Calculated properties

compound, space group, functional, unit-cell volume (76 atoms) [Å³], volume per atom [Å³]
Ge7As7P24, P-1, r2SCAN+rVV10, 1647, 21.67